According to r2SCAN meta-GGA, tetragonal TaNb2Zn (space group P4/mmm) has an unscreened Drude plasma frequency ħω_p of 4.83 eV, a lowest principal unscreened plasma frequency of 4.29 eV, a lowest plasmon energy of 19.57 eV, a −Re(ε)/Im(ε) at a wavelength of 633 nm of 0.12, a solar absorptance of an opaque sample of 37 % and a visible light transmittance of a 10 nm film of 18 %.
According to HSE06 hybrid DFT, monoclinic Zn2GeF8 (space group C2/m) has a calculated smallest direct gap of 6.88 eV and a calculated band gap including spin-orbit coupling of 6.38 eV.
According to r2SCAN meta-GGA, monoclinic ordered Hf0.6Zr0.4N (space group C2/m) has a density of states within about 0.2 eV of the Fermi energy of 0.308 states/eV per atom.
According to r²SCAN+rVV10, monoclinic YZrTe3 (space group C2/m) has a R(450 nm) of 35 %, a R(550 nm) of 35 %, a R(633 nm) of 36 % and a R(650 nm) of 35 %.